According to r²SCAN, Au$_{4}$SbSn (F-43m) has a 5d orbital population per Au atom (occupied states) of 9.7, an Au 5d-band center vs. E$_{F}$ (occupied states) of -4.33 eV, a 5s orbital population per Sn atom (occupied states) of 1.9, a Sn 5s-band center vs. E$_{F}$ (occupied states) of -6.38 eV, a 5p orbital population per Sn atom (occupied states) of 2.3 and a Sn 5p-band center vs. E$_{F}$ (occupied states) of -3.65 eV.

According to r²SCAN, Fe$_{3}$Mn$_{2}$ (P4/mmm) has a total magnetic moment per atom of 0.51 Bohr magnetons per atom.

At the r²SCAN level, MgPd3Sb (P2/m) shows a 4d orbital population per Pd atom (occupied states) of 9.5, a Pd 4d-band center vs. E$_{F}$ (occupied states) of -3.04 eV, a 5s orbital population per Sb atom (occupied states) of 1.6, a Sb 5s-band center vs. E$_{F}$ (occupied states) of -9.97 eV, a 5p orbital population per Sb atom (occupied states) of 3.5 and a Sb 5p-band center vs. E$_{F}$ (occupied states) of -3.80 eV.

According to MACE-MPA-0 (machine-learned potential), ZnBe4Se2Te3 (I-4m2) has a minimum optical phonon frequency ω$_{min}$ at the Γ point (imaginary modes negative) of 50.47 cm^-1.

According to PBEsol+D3, Hg$_{2}$PbTe$_{4}$Zn (Pmm2) (remark: without LO-TO splitting) has an ω$_{max}$(Γ) of 199 cm^-1.

At the r²SCAN level, Ba$_{4}$O$_{12}$Ta$_{2}$TiZn (P4/mmm) shows an EFG tensor eigenvalue V$_{zz}$ for Ba of 0.092 ×10²¹ V/m², a η of the EFG at Ba of 0.90, a Ba quadrupolar coupling magnitude of 0.525 MHz, a max. NQR freq. (Ba) of 0.296 MHz, an EFG tensor eigenvalue V$_{zz}$ for Zn of 1.45 ×10²¹ V/m² and a η of the EFG at Zn of 0.00.

According to r²SCAN with hybrid band edges, the interface between amorphous Al$_{0.6}$Ca$_{0.4}$O$_{1.3}$ and GaN (remark: a learned potential made the glass; this method failed a lab check: barrier for electrons) has an electron barrier height of 2.09 eV.

At the rVV10 level, C$_{2}$F$_{6}$O$_{3}$ (P-1) (at 1.5 GPa) shows a minimum optical phonon frequency ω$_{min}$ at the Γ point (imaginary modes negative) of 47.33 cm^-1.

At the r²SCAN with spin–orbit coupling level, AlCu$_{2}$GaTe$_{4}$ (I-4) (remark: The undoped crystal's own electrons and holes change the coefficient by 10 μV/K or more up to 10¹⁸ per cm³ at 900 K, and the second set's often at heavier doping and lower temperature too. Those values hang on the gap, and on giving electrons and holes the same relaxation time. r2SCAN usually makes a gap too narrow. HSE06 gives these bands a gap of 1.39 eV) shows an intrinsic carrier concentration at 600 K of 9.8e+15 per cm³ and an intrinsic carrier concentration at 900 K of 3.5e+17 per cm³.

According to r²SCAN, BiLiO$_{4}$Pd$_{2}$ (P4/nmm) has a calculated direct gap E$_{g}$^dir of 1.14 eV and a calculated E$_{g}$^SOC of 0.60 eV.

According to r²SCAN, NdOs4As12 (Im-3) has a ⟨V$_{Bader}$⟩(Nd) of 19.4 Å³, a ⟨V$_{Bader}$⟩(Os) of 18.2 Å³ and a ⟨V$_{Bader}$⟩(As) of 18.5 Å³.

At the r²SCAN level, Al$_{3}$Ca$_{2}$Ga (R-3m) shows a bulk modulus of 60 GPa.

At the r²SCAN level, Y4C (P-3m1) shows an electron population outside the atomic regions per formula unit of 0.27.

In experiments on Bi2O5Sr2 (phase not stated), the density is 6.628 g/cm³ (from XRD lattice parameters). At the r²SCAN level, Bi$_{2}$O$_{5}$Sr$_{2}$ (P2$_{1}$/m) shows an E_above_hull of 0.0 meV/atom, a cohesive energy (E$_{coh}$) of 4.61 eV atom⁻¹, a mass per unit volume of 6.55 g/cm³ and a heat of formation with spin-orbit effects included of -2.054 eV atom⁻¹.

According to r²SCAN+rVV10, a SiO$_{2}$ (101) (P4$_{3}$2$_{1}$2)/perovskite CaSnO$_{3}$ (001) junction has a shortest film–substrate distance of 1.63 Å.

According to r²SCAN, AuS$_{2}$SeSn$_{4}$ (P2/m) has a Se 4p-band center vs. E$_{F}$ (occupied states) of -3.80 eV, a 3p orbital population per S atom (occupied states) of 4.5 and a S 3p-band center vs. E$_{F}$ (occupied states) of -3.95 eV.